KSmB12 [Fm-3m], wavelength: 633, thickness: 10 | PBEsol | contrast of the reflectance between polarisations at 633 nm 0 points | mean absorption of a small sphere in water from 400 to 700 nm 6.8 μm² per μm³ | mean absorption of a small sphere in water from 700 to 1350 nm 0.64 μm² per μm³ | mean ε2 of the transitions between bands from 800 to 2500 nm 0.2
Sc17Ti18N36 [I-4m2, No. 119], wavelength: 633, thickness: 10 | r2SCAN | contrast of the reflectance between polarisations at 633 nm 4 points | mean absorption of a small sphere in water from 400 to 700 nm 12.0 μm² per μm³ | mean absorption of a small sphere in water from 700 to 1350 nm 24.0 μm² per μm³ | mean ε2 of the transitions between bands from 800 to 2500 nm 9.1